Simulation summary

Compound & Symmetry & Case & Method & Work function [eV] \\
\hline
La3TiBi5 & P63/mcm & (10-11) surface, ending in Bi over La & r2SCAN+rVV10 & 4.04 \\
Fe$_{5}$SiB$_{2}$ & I4/mcm & (001) surface plane, outermost layer Si, subsurface 2 Fe & r2SCAN & 4.87 \\